Simulation summary

compound, symmetry, theory, remark, magnetic moment per atom [μ_B/atom]
GeO, "P212121, #19", HSE06, -, 0.0
CsGaMgTe3, "Cmcm, #63", HSE06+D3, -, 0.0
AsScTi, "P4/nmm, #129", r²SCAN+rVV10, the magnetic order is undecided, 0.0
B2Fe3Tb, "P6/mmm, #191", r2SCAN, 4f moments left out, 0.0
Fe4Sb12Y, "Im-3, #204", r2SCAN, -, 0.0
TaWN2, P63/mmc, r2SCAN, -, 0.0
CoLa4Ni3O10, "P-1, #2", r2SCAN, -, 0.3
CoTi3, "Pnma, #62", r2SCAN, -, 0.1